strontium aluminum titanium oxide (SrAl2TiO6) (P4/mmm)
functional: r2SCAN
unit cell volume (10 atoms): 98.13 Å³
volume per atom: 9.813 Å³

Ti3SiCN3 (P4mm)
functional: PBEsol
unit cell volume (Z = 1): 73.04 Å³